DFT results

We ran r2SCAN meta-GGA on the (100) face of NbFeNiGa (space group I-4m2, #119) (slab thickness = 7.7 Å) and found that its DOS within ~0.2 eV of EF is 0.912 states/eV per atom.
We ran r2SCAN+U+rVV10 on C₁₀H₃₂CoN₆O₁₆S₂ (space group P-1, #2) and found that its E above hull is 99 meV/atom and its mass density is 1.75 g cm⁻³.
We ran r2SCAN meta-GGA on Al on Zr's site next to Ca on Zr's site in monoclinic ZrO2 (space group P21/c) (remark: the host may rearrange around Al_Zr–Ca_Zr(-1); the host may rearrange around Ca_Zr(0)) and found that its pairing energy (positive = bound) for Al_Zr[-] + Ca_Zr[0] → (Al_Zr-Ca_Zr)[-] is 1.23 eV.
We ran r2SCAN meta-GGA on CaMnTiN₃ (space group C2/m, #12) and found that its largest local moment is 2.90 Bohr magnetons, its μ0M is 0.00 T and its energy change from FM to the most stable non-FM ordering is -204 meV per magnetic atom.
We ran r2SCAN meta-GGA on Ir₂In₃ (space group P-3m1, #164) and found that its elastic shear modulus is 54.1 GPa, its modulus of elasticity in tension is 145 GPa, its Poisson's ratio is 0.34, its mass density is 12.5 g cm⁻³, its modulus of hydrostatic compression is 149 GPa and its universal elastic anisotropy index is 0.25.
When Ti₂CrRu (space group P4/mmm, #123) is calculated with r2SCAN meta-GGA, the absorption cross section per particle volume (C_abs/V) for a small sphere immersed in water, 400 to 700 nm is 8.3 μm²/μm³ and the absorption cross section per particle volume (C_abs/V) for a small sphere immersed in water, 700 to 1350 nm is 4.2 μm²/μm³.
When Hf₃Au₄Ge₂ (space group P-62m, #189) is calculated with r2SCAN meta-GGA, the mean imaginary dielectric constant ε₂ due to interband transitions at wavelengths of 800 to 2500 nm is 21.
When P63/mmc Ta4AlC3(0001) on Immm Sr2PdO3(001) is calculated with r2SCAN+rVV10, the shortest nearest-neighbour distance across the interface is 1.74 Å and the interface dipole potential is 1.92 eV.
When AgSbO3/PbTiO3 on AgSbO3(001) is calculated with a dielectric-dependent hybrid + spin-orbit coupling (remark: this method failed a lab check: barrier for electrons), the conduction-band offset (PbTiO₃ minus AgSbO₃) is 1.980 eV.
We ran r2SCAN meta-GGA on tetragonal Ba₂MgSi₂O₇ and found that its mass-specific isochoric heat capacity at 298 K is 0.455 kJ/(kg K).
We ran r2SCAN+U on ZnInMoF6 (space group P312) and found that its volume dependence of the magnetic moment, ∂ln m/∂ln V is 0.00 and its modulus of hydrostatic compression is 34.2 GPa.
When Sn₄ZnTe₅ (space group R-3m, #166) is calculated with DFT (PBEsol), the DOS within ~0.2 eV of EF is 0.156 states/eV per atom.
When MgSbSe₂I (space group C2/m, #12) ([100] axis strained uniaxially by +1.6%) is calculated with DFT (PBEsol), the low-frequency dielectric constant is 27.5.
We ran r2SCAN meta-GGA on K2PbRh2O6 (space group C2/m) and found that its calculated electronic band gap is 1.39 eV.
When BaFeCr2O8 (space group P-1) is calculated with r2SCAN+U, the bulk elastic modulus is 21 GPa.
When In₄P₂BiSb (space group P-4m2, #115) is calculated with PBEsol+D3, the bulk elastic modulus is 54 GPa.